Calculations on Ca4NTe2 (I4/mmm) with r2SCAN+rVV10 yield a nearest neighbours (Ca–N) of 2.39 Å and a nearest neighbours (Ca–Te) of 3.18 Å.
With r2SCAN, we obtain for monoclinic Ni7Hf2 (C2/m) a nearest neighbours (Ni–Ni) of 2.31 Å and a nearest neighbours (Hf–Ni) of 2.68 Å.
With r2SCAN, we obtain for tetragonal Nb2Ti3 (I4/mmm) a nearest neighbours (Ti–Nb) of 2.81 Å.
Calculations on Ni2MnIn (Fm-3m) with r2SCAN yield a nearest neighbours (Ni–In) of 2.61 Å and a nearest neighbours (Ni–Mn) of 2.61 Å.
Calculations on monoclinic strontium manganese pyrophosphate (P2_1/c) with r2SCAN+U yield a nearest neighbours (P–O) of 1.51 Å, a nearest neighbours (Mn–O) of 2.07 Å and a nearest neighbours (Sr–O) of 2.56 Å.
With r2SCAN+rVV10, we obtain for orthorhombic C5H13NO (P2_12_12_1) a nearest neighbours (H–O) of 1.01 Å, a nearest neighbours (H–N) of 1.02 Å and a nearest neighbours (C–H) of 1.09 Å.
Calculations on Y2Rh2Sn (C2/c) with r2SCAN yield a nearest neighbours (Rh–Rh) of 2.59 Å, a nearest neighbours (Rh–Sn) of 2.69 Å and a nearest neighbours (Y–Rh) of 2.87 Å.
Calculations on Mg2PdAu (Fm-3m) with r2SCAN yield a nearest neighbours (Mg–Au) of 2.78 Å and a nearest neighbours (Mg–Pd) of 2.78 Å.